With r2SCAN+rVV10 with HSE06 band edges, we obtain for the LaSe(100) (Fm-3m)/InP(110) (F-43m) contact (remark: this method failed a lab check: a barrier's change between two metals on one substrate) a ΦBn of 0.16 eV and a ΦBp of 1.22 eV. With r2SCAN+rVV10 with HSE06 band edges, we obtain for the Pt(111) (Fm-3m)/C(111) (Fd-3m) contact, fit 2 (remark: this method failed a lab check: a barrier's change between two metals on one substrate) a ΦBn of 4.21 eV and a ΦBp of 1.10 eV. In experiments on Pt on C (diamond), the Schottky barrier for holes is 2 eV (film, boron-doped, oxidised surface). With r2SCAN+rVV10 with HSE06 band edges, we obtain for the TiN(100) (Fm-3m)/BP(100) (F-43m) contact (remark: this method failed a lab check: a barrier's change between two metals on one substrate) a ΦBn of 1.19 eV and a ΦBp of 0.755 eV. Calculations on Pm-3m VTc(111) on R3m MoS2(0001) with r2SCAN+rVV10 with HSE06 band edges (remark: this method failed a lab check: a barrier's change between two metals on one substrate) yield a ΦBn of 0.623 eV and a ΦBp of 0.787 eV. Calculations on P-6m2 TaN(10-10) on P-4m2 InGaSb2(100) [zincblende (110)] with r2SCAN+rVV10 with HSE06 band edges (remark: this method failed a lab check: a barrier's change between two metals on one substrate) yield a ΦBn of -0.38 eV and a ΦBp of 0.50 eV. Calculations on the VN(100) (Fm-3m)/ScPtSb(110) (F-43m) contact, fit 2 with r2SCAN+rVV10 with HSE06 band edges (remark: this method failed a lab check: a barrier's change between two metals on one substrate) yield a ΦBn of 0.908 eV and a ΦBp of -0.131 eV. Calculations on Fm-3m Pt(111) on Fm-3m CaO(100) with r2SCAN+rVV10 with HSE06 band edges (remark: this method failed a lab check: a barrier's change between two metals on one substrate) yield a ΦBn of 2.80 eV and a ΦBp of 2.51 eV. Calculations on the a-AlO1.09N0.27/4H-SiC interface with r2SCAN with hybrid band edges (remark: a learned potential made the glass; this method failed a lab check: barrier for electrons) yield a conduction-band offset ΔEc (insulator relative to the semiconductor) of 0.605 eV. With r2SCAN+rVV10 with HSE06 band edges, we obtain for ML WSSe (S side down) on a Nb(110) electrode (remark: this method failed a lab check: a barrier's change between two contacts, against spectra) a ΦBn of 0.605 eV and a ΦBp of 1.325 eV. Calculations on ML InSe on a Cr(100) electrode with r2SCAN+rVV10 with HSE06 band edges (remark: the sheet didn't stay whole; this method failed a lab check: a barrier's change between two contacts, against spectra) yield a ΦBn of 1.12 eV and a ΦBp of 1.29 eV. Calculations on the TaO2(100) (P42/mnm)/Sr4As2O(001) (I4/mmm) contact with r2SCAN+rVV10 with HSE06 band edges (remark: this method failed a lab check: a barrier's change between two metals on one substrate) yield a ΦBn of 0.74 eV and a ΦBp of 1.01 eV. With r2SCAN with HSE06 band edges, we obtain for Ni5Ga3 in contact with SiGe(110) (remark: this method failed its lab check) a ΦBn of 0.54 eV and a ΦBp of 0.50 eV.